Calculated properties

According to DFT-r2SCAN, Ca4IrPt (C2/c) has a ΔHf of -0.59 eV per atom. According to SG4, AsBaO8PSe (Cm) has a volume per atom of 14.5 Å3/atom.